Crystal & Space group & System & Functional & Remark & Result & experiment \\
\hline
CrO₆PtSb & P4₂nm & - & r²SCAN+U & without LO-TO splitting & highest zone-center phonon frequency 790 cm⁻¹ & - \\
CdCu₈Mg₇P₈ & P-4m2 & - & DFT-r2SCAN & - & formation energy -0.33 eV per atom & - \\
Cl₅Pb₂Tl & P2₁/c & - & DFT-HSE06 & - & calculated band gap 4.18 eV & - \\
CrFe₂Pd & Fm-3m & - & DFT-PBEsol & not the ground state; doubtful & lowest optical phonon at the zone centre (negative if imaginary) 147.8 cm⁻¹ & - \\
BCRu₂Y & Cmcm & - & DFT-r2SCAN & - & nearest neighbours (Ru–C) 1.88 Å; nearest neighbours (Ru–B) 2.27 Å; nearest neighbours (Y–C) 2.55 Å & - \\
Br₄K₂Pt & P4/mmm & negative charge carriers (e⁻) & r²SCAN+SOC & - & highest power factor over relaxation time (300 K) 6.8 ×10¹⁰ W/(m K² s); highest power factor over relaxation time (600 K) 19 ×10¹⁰ W/(m K² s); highest power factor over relaxation time (900 K) 30 ×10¹⁰ W/(m K² s) & - \\
NiO₆RhTe & P4₂nm & - & r²SCAN+U & - & electron mass (in the ab plane) 5.1 m_e; electron mass (along c) 8.9 m_e & - \\
HPC-Bi₂O₃ & - & negative charge carriers (e⁻) & HSE06+SOC & - & highest power factor over relaxation time (300 K) 6.4 ×10¹⁰ W/(m K² s); highest power factor over relaxation time (600 K) 18 ×10¹⁰ W/(m K² s); highest power factor over relaxation time (900 K) 30 ×10¹⁰ W/(m K² s) & - \\
AgAl₃La & Cmcm & - & DFT-r2SCAN & - & mean Bader charge (La) 1.40 e; mean Bader charge (Ag) -1.97 e; mean Bader charge (Al) 0.19 e & - \\
rocksalt PbSe & - & -0.5% biaxial strain in the (110) plane & r²SCAN+rVV10 & - & density 8.262 g/cm³; mean distance to the nearest neighbour 3.055 Å; shortest distance from Pb to its first shell of neighbours 3.055 Å; longest distance from Pb to its first shell of neighbours 3.068 Å; strain normal to the (110) plane 0.377 % & unstrained PbSe (Fm-3m): density = 8.15 g/cm³ (300 K) \\
HgMg₂Se₈Zn₅ & P3m1 & +3% uniaxial strain along [11-20], other dimensions held & DFT-PBEsol & - & lowest optical phonon at the zone centre (negative if imaginary) 16.96 cm⁻¹ & - \\
Cu₅Ge₂ & R3m & - & DFT-r2SCAN & - & electrons per atom (filled shells, Cu 3d) 9.7; band centre from the Fermi level (filled shells, Cu 3d) -3.47 eV; electrons per atom (filled shells, Ge 4s) 1.6; band centre from the Fermi level (filled shells, Ge 4s) -9.02 eV; electrons per atom (filled shells, Ge 4p) 3.4; band centre from the Fermi level (filled shells, Ge 4p) -3.97 eV & - \\
BaCu₃Ga & Imma & - & DFT-r2SCAN & - & resistivity times mean free path along worst axis 24.9 ×10⁻¹⁶ Ω m² & - \\
AuCu₂Pt₃ & Fddd & - & DFT-r2SCAN & - & mean interband ε2 from 800 to 2500 nm 67 & - \\
BaSr2LaPt & P4/mmm & - & DFT-r2SCAN & - & interband ε2 (0.5 eV) 41; interband ε2 (0.75 eV) 28; interband ε2 (1 eV) 23; interband ε2 (1.25 eV) 19; interband ε2 (1.5 eV) 15; interband ε2 (2 eV) 11 & - \\
P63mc CdSe(10-10) on F-43m CdS(111)A & - & - & r²SCAN+rVV10 with HSE06 band edges & - & valence offset (film less substrate) 0.610 eV; conduction offset (film less substrate) -0.0424 eV & - \\
Er₃LaS₆ & P2₁/m & - & DFT-r2SCAN & 4f levels left out & energy above hull 0.0 meV/atom; density 5.89 g/cm³ & - \\
non-crystalline Ge₀.₅₄Si₀.₂₆Ti₀.₂O₂ & - & - & r²SCAN+rVV10 & a learned potential made the glass & density 3.25 g/cm³ & - \\
O₁₂Sc₅WY & P1 & - & r²SCAN+SOC & - & calculated band gap 3.58 eV & - \\
RaNbO3 & P63/mmc & - & DFT-r2SCAN & - & shear modulus 66 GPa; Young's modulus 169 GPa & - \\
HgCd3O4 & Pmn21 & - & DFT-r2SCAN & - & states at the Fermi level 0.008 per eV per atom & - \\
PtRuScZr & F-43m & +2% biaxial strain in the (001) plane & DFT-PBEsol & - & lowest optical phonon at the zone centre (negative if imaginary) 111.3 cm⁻¹ & - \\
MoS₄Te₄W₃ & P3m1 & -2% biaxial strain in the (0001) plane & r²SCAN+D3(BJ) & - & lowest optical phonon at the zone centre (negative if imaginary) 16.02 cm⁻¹ & - \\
Ge₄HfZr₄ & P4₁2₁2 & - & DFT-r2SCAN & - & volume 19.1 Å³ per atom & - \\
double perovskite AlH₆LiNa₂ & - & negative charge carriers (e⁻) & r²SCAN+SOC & - & Seebeck coefficient at 300 K (doping 1e+18 per cm³) -546 μV/K; Seebeck coefficient at 300 K (doping 1e+19 per cm³) -353 μV/K; Seebeck coefficient at 300 K (doping 1e+20 per cm³) -182 μV/K; Seebeck coefficient at 300 K (doping 1e+21 per cm³) -68 μV/K & - \\
CdMgTe₂ & Pmc2₁ & at 300 K & r²SCAN+rVV10 & - & lattice thermal conductivity (a) 4.6 W/(m K); lattice thermal conductivity (b) 3.8 W/(m K); lattice thermal conductivity (c) 3.9 W/(m K) & - \\
Li₃Ni₃Sn₂ & R3m & - & DFT-r2SCAN & - & states at the Fermi level per eV per atom of its element (Ni 3d) 0.66; states at the Fermi level per eV per atom of its element (Sn 5s) 0.038; states at the Fermi level per eV per atom of its element (Sn 5p) 0.47 & - \\
interface of Al₀.₉₃₇₅In₀.₀₆₂₅As with AlP₀.₄₃₇₅As₀.₅₆₂₅, (001) orientation, at the in-plane lattice constant of GaAs & - & - & HSE06+SOC & - & electron barrier from the first layer into the second -0.234 eV; hole barrier from the first layer into the second 0.224 eV; calculated first layer's gap 1.923 eV; calculated second layer's gap 1.914 eV & - \\
GeNi₉Sr₂ & Cmmm & - & DFT-r2SCAN & - & quadrupole coupling size (Ge) 29.1 MHz; highest NQR line (Ge) 4.84 MHz & - \\
AlNbRu₂ & P4/mmm & - & DFT-r2SCAN & - & reflectance (450 nm) 58 %; reflectance (550 nm) 57 %; reflectance (633 nm) 53 %; reflectance (650 nm) 53 % & - \\
L12 Pd₃Sn & - & - & DFT-PBEsol & - & lowest optical phonon at the zone centre (negative if imaginary) 113.7 cm⁻¹ & - \\
AsCaRh & I4/mmm & - & DFT-r2SCAN & - & field gradient Vzz (As) 1.27 ×10²¹ V/m²; field gradient's asymmetry (As) 0.00; quadrupole coupling size (As) 9.57 MHz; highest NQR line (As) 4.79 MHz & - \\